First-principles data

| crystal | symmetry | theory | site moments (Cu) [μB] | site moments (Cm) [μB] |
|---|---|---|---|---|
| CsCuCmS3 | Cmcm | r2SCAN+rVV10 | -0.29 | 6.53 |